At the PET-MAD-S 1.6 (machine-learned potential) level, BaCa2Zn2Ga2 (space group R-3m) shows a G_VRH of 20.91 GPa, a modulus of elasticity (Hill average) of 52.03 GPa, a c11 of 76.06 GPa, a c12 of 24.09 GPa, a c13 of 19.39 GPa and a c33 of 41.70 GPa. According to DFT-LDA, Mo1 S4 Ta1 (space group No. 187) (ε_[0001] = -1.5%, uniaxial) has a volume per atom of 17 Å^3/atom. According to r2SCAN+rVV10, Bi2 O2 S1 (space group No. 58) has a volume per atom of 18 Å^3/atom. At the r2SCAN meta-GGA level, Au3 O6 Sc1 (space group No. 2) (T/K = 300) shows a cubic anharmonic force as a percentage of the harmonic force at classical thermal displacements of 14, a percent of heat-carrying phonon scattering due to four-phonon processes of 12 and a percentage contribution of tunneling to thermal conductivity of 2. According to r2SCAN meta-GGA, Au2 Sr1 Zn9 (space group No. 141) has a shear modulus μ of 40.5 GPa, a Young's modulus (Y) of 106 GPa, a transverse contraction ratio of 0.30, a theoretical density of 8.86 g/cc, a bulk modulus under hydrostatic loading of 89.3 GPa and a universal elastic anisotropy (AU) of 0.38. According to r2SCAN meta-GGA, Ba2 Bi2 O7 (space group No. 74) has an rms displacement of Ba along the a axis at 298 K of 0.082 Å, a r.m.s. amplitude of vibration of barium parallel to the b axis at 298 K of 0.095 Å, a u_rms of Ba along c at 298 K of 0.113 Å, an rms displacement of Bi along the a axis at 298 K of 0.062 Å, a r.m.s. amplitude of vibration of bismuth parallel to the b axis at 298 K of 0.062 Å and a u_rms of Bi along c at 298 K of 0.063 Å. At the r2SCAN meta-GGA level, H2 K1 P1 (space group No. 44) shows a hole effective mass (harmonic mean over directions) of 0.740 mₑ. According to r2SCAN+rVV10, a SnSe (100) (Pnma)/tetragonal CuBSe2 (110) junction has a work of separation W_sep of 0.29 J/m2, a closest atomic contact across the interface of 3.13 Å and an interface dipole of 0.03 eV. According to HSE06 hybrid DFT, gallium-site copper (Cu_Ga) in a-InGaZnO4 (⟨…⟩ over sites) (remark: this method missed its lab check; a learned potential made the glass) has a 0 → -1 charge transition level above the valence band top, atoms fixed in the relaxed structure of charge state 0 of 2.16 eV, a vertical CTL (0 → -1) depth from the CBM of 0.53 eV, a -1 → 0 charge transition level above the valence band top, atoms fixed in the relaxed structure of charge state -1 of 0.14 eV, a vertical CTL (-1 → 0) depth from the CBM of 2.55 eV, a -2 → -1 charge transition level above the valence band top, atoms fixed in the relaxed structure of charge state -2 of 1.89 eV and a vertical CTL (-2 → -1) depth from the CBM of 0.80 eV. At the r2SCAN+rVV10 level, As2 In2 O1 Rb2 (space group No. 12) shows an average on-site force constant of Rb of 32 N/m, an average on-site force constant of In of 156 N/m, an average on-site force constant of As of 105 N/m and an average on-site force constant of O of 123 N/m. According to DFT (PBEsol), the (11-20) surface of MgLa2HfO6 (space group R-3) (5.7 Å film) has a surface electron affinity (EA) of 1.9 eV. According to r2SCAN meta-GGA, Cr1 Cu2 Pt8 (space group No. 12) has a plasma frequency of 2.57 eV, a vF,rms of 2.08 ×10⁵ m/s, a λ × ρ0 of 18.0 ×10⁻¹⁶ Ω m², a minimum unscreened plasma frequency of 2.46 eV, a largest intraband plasma frequency of 2.67 eV and a ρ0λ along the best axis of 16.2 ×10⁻¹⁶ Ω m².